DFT results

tetragonal MnNiIr2 (No. 123) was studied in r2SCAN, where its unscreened Drude plasma energy equals 6.16 eV, its minimum unscreened plasma energy over polarizations equals 5.60 eV, its −ε_1/ε_2 at 633 nm equals 0.22, its solar absorptance of an opaque sample equals 30 %, its daylight transmittance of a 10 nm film equals 11 % and its width of the hyperbolic region equals 0.00 eV.
Within r2SCAN, Zr2PdGa3 (P63/mmc) is found to have an unscreened Drude plasma energy of 3.36 eV, a minimum unscreened plasma energy over polarizations of 2.93 eV, an energy of the lowest-lying plasmon of 16.25 eV, a solar absorptance of an opaque sample of 45 %, a daylight transmittance of a 10 nm film of 24 % and a width of the hyperbolic region of 0.00 eV.
tetragonal Pd15PtBi4 (No. 123) was studied in r2SCAN, where its unscreened Drude plasma energy equals 2.33 eV, its minimum unscreened plasma energy over polarizations equals 1.85 eV, its −ε_1/ε_2 at 633 nm equals 0.22, its solar absorptance of an opaque sample equals 35 %, its daylight transmittance of a 10 nm film equals 15 % and its width of the hyperbolic region equals 0.00 eV.
Within r2SCAN, tetragonal Hf5AlSn2 (No. 140) is found to have an unscreened Drude plasma energy of 2.35 eV, a minimum unscreened plasma energy over polarizations of 1.90 eV, an energy of the lowest-lying plasmon of 17.94 eV, a solar absorptance of an opaque sample of 47 %, a daylight transmittance of a 10 nm film of 31 % and a width of the hyperbolic region of 0.00 eV.
Within r2SCAN, cubic V6FeAl (No. 200) is found to have an unscreened Drude plasma energy of 2.88 eV, an energy of the lowest-lying plasmon of 20.16 eV, a −ε_1/ε_2 at 633 nm of 0.30, a solar absorptance of an opaque sample of 33 %, a daylight transmittance of a 10 nm film of 16 % and an avg. Im ε_inter for λ from 800 to 2500 nm of 73.
monoclinic Ca2Pd2Bi3 (No. 12) was studied in r2SCAN+rVV10, where its unscreened Drude plasma energy equals 3.93 eV, its minimum unscreened plasma energy over polarizations equals 3.37 eV, its energy of the lowest-lying plasmon equals 11.33 eV, its −ε_1/ε_2 at 633 nm equals 0.23, its solar absorptance of an opaque sample equals 42 % and its daylight transmittance of a 10 nm film equals 29 %.
Within r2SCAN, tetragonal Sc4MgRu3 (No. 123) is found to have an unscreened Drude plasma energy of 5.15 eV, a minimum unscreened plasma energy over polarizations of 4.88 eV, an energy of the lowest-lying plasmon of 11.37 eV, a solar absorptance of an opaque sample of 43 %, a daylight transmittance of a 10 nm film of 30 % and a width of the hyperbolic region of 0.00 eV.
CuSbSe2 (R3m) was studied in r2SCAN+rVV10, where its unscreened Drude plasma energy equals 2.20 eV, its minimum unscreened plasma energy over polarizations equals 1.60 eV, its energy of the lowest-lying plasmon equals 17.87 eV, its solar absorptance of an opaque sample equals 53 %, its daylight transmittance of a 10 nm film equals 28 % and its width of the hyperbolic region equals 0.07 eV.
Within r2SCAN+rVV10, FrPdTe (C2/m) is found to have an unscreened Drude plasma energy of 2.71 eV, a minimum unscreened plasma energy over polarizations of 0.22 eV, an energy of the lowest-lying plasmon of 2.02 eV, an extent of the optically clear region above the plasmon energy of 0.00 eV, a solar absorptance of an opaque sample of 70 % and a daylight transmittance of a 10 nm film of 80 %.
TiW3P4 (Pm) was studied in r2SCAN, where its unscreened Drude plasma energy equals 3.06 eV, its minimum unscreened plasma energy over polarizations equals 2.58 eV, its energy of the lowest-lying plasmon equals 22.28 eV, its solar absorptance of an opaque sample equals 46 %, its daylight transmittance of a 10 nm film equals 24 % and its width of the hyperbolic region equals 0.00 eV.
Within r2SCAN, orthorhombic LuPd2Si (No. 62) is found to have an unscreened Drude plasma energy of 2.69 eV, a minimum unscreened plasma energy over polarizations of 2.24 eV, an energy of the lowest-lying plasmon of 16.10 eV, a solar absorptance of an opaque sample of 47 %, a daylight transmittance of a 10 nm film of 25 % and a width of the hyperbolic region of 0.00 eV.
Within r2SCAN, orthorhombic Ca2PdSn6 (No. 38) is found to have an unscreened Drude plasma energy of 4.74 eV, a minimum unscreened plasma energy over polarizations of 2.30 eV, an energy of the lowest-lying plasmon of 12.96 eV, a −ε_1/ε_2 at 633 nm of 0.21, a solar absorptance of an opaque sample of 35 % and a daylight transmittance of a 10 nm film of 25 %.